Computed values

We ran r2SCAN+U on V2Mo2O11 (C2) and found that its volume per atom is 14.5 Å^3/atom.

We ran r2SCAN+U on Y3CrO6 (R-3) (at 600 K) and found that its intragrain lattice thermal conductivity along a for a grain size of 100 nm is 4.4 W/(m K), its lattice thermal conductivity κ_L of an individual 100 nm crystallite along the b axis is 4.4 W/(m K) and its intragrain lattice thermal conductivity along c for a grain size of 100 nm is 3.5 W/(m K).